LaCuRhGe₂(100) surface (I4̄m2, #119), 4.2 Å slab by PBEsol → density of states N(E) averaged over approximately E_F ± 0.2 eV 0.485 states/eV per atom
diamond cubic Si (Fd-3m), In on Si's site next to Te on Si's site by HSE06 (remark: shallow levels aren't counted) → highest stable charge state 1 e, minimum stable defect charge q 0 e
VMoSSe₃ (P3m1, #156), constrained to the TaMoSSe₃ lattice by TASK → largest local magnetic moment (spin contribution) 1.378 μB
V₂IrPt₈ (C2/m, #12) by r2SCAN → average atomic basin volume of vanadium from Bader analysis 9.0 Å³, average atomic basin volume of iridium from Bader analysis 15.3 Å³, average atomic basin volume of platinum from Bader analysis 16.2 Å³
Sc₂Ti₂BiSb (I4mm, #107), 121Sb Mössbauer spectrum by r2SCAN → isomer shift (IS) at the Sb site relative to InSb 2.18 mm/s, quadrupole coupling eQV_zz at the Sb site 0.25 mm/s, electric field gradient V_zz at Sb -0.57 ×10²¹ V/m², asymmetry parameter η of the Sb EFG tensor 0.78
Na₂AlBO₄ (I4̄, #82) by RPA@r2SCAN → enthalpy of formation -2.65 eV atom⁻¹
non-crystalline Si₀.₉₅Al₀.₀₅O₀.₇₅N₀.₈₂ by r2SCAN+rVV10 (remark: a learned potential made the glass) → density 2.75 g/cc
Ta₂Co₁₂P₇ (P6̄, #174) by r2SCAN → magnitude of the Ta spin magnetic moment with spin-orbit coupling 0.22 μB, total spin moment (SOC included) 9.18 μB per formula unit
Co2O(PO4) (C2/c), transition: Néel by r2SCAN fit to orders, Monte Carlo → Néel temperature from energy mapping 497 K
La₄BCl₄ (C2/m, #12) by r2SCAN+rVV10 → plasma frequency 2.23 eV, rms electron group velocity at E_F 3.48 ×10⁵ m/s, ρ·λ 35.6 ×10⁻¹⁶ Ω m², lowest Drude plasma frequency 1.45 eV, ħω_p (max) 3.11 eV, electrical resistivity times electron mean free path (ρ·λ) for transport along the best axis 18.5 ×10⁻¹⁶ Ω m²
ScHAt₂ (P6₃/mmc, #194), constrained to the YHAt₂ lattice by HSE06+D3 → ⟨d_NN⟩ 2.716 Å, average distance from the Sc site to its 3 nearest neighbors 2.332 Å
Sr2Al2SiO7 (P21), at 600 K by r2SCAN → lattice thermal conductivity κ_L 2.3 W/mK, phonon thermal conductivity of the isotopically pure crystal 2.3 W/mK, lattice thermal conductivity at a grain size of 100 nm 1.9 W/mK, lattice contribution to the thermal diffusivity 0.85 mm²/s, isochoric volumetric heat capacity 2.74 MJ/(m³ K), anharmonic linewidth/frequency (heat-capacity-weighted, %) 3.6
Cu2CdCl4 (P-42m) by GFN1-xTB (tight binding) → arithmetic mean of the Voigt and Reuss shear moduli 6.35 GPa, VRH Young's modulus 17.30 GPa, C11 23.91 GPa, C12 17.39 GPa, C13 19.52 GPa
Cs₅CuBi₂(112̄0) surface (R3̄m, #166), 6.4 Å slab by r2SCAN → surface electron affinity χ 1.22 eV
Ag₂CuHF₆ (Pmn2₁, #31) by r2SCAN → energy above the convex hull 46 meV/atom, cohesive energy per atom 3.21 eV atom⁻¹, density 5.02 g/cc
Tl₃InGa₂I₆ (C2/m, #12) by r2SCAN+rVV10 → electric field gradient V_zz at In 1.30 ×10²¹ V/m², asymmetry parameter η of the In EFG tensor 0.21, absolute value of eQV_zz/h at the indium nucleus 24.3 MHz, frequency of the uppermost In NQR line 4.04 MHz, electric field gradient V_zz at Ga -0.47 ×10²¹ V/m², asymmetry parameter η of the Ga EFG tensor 0.67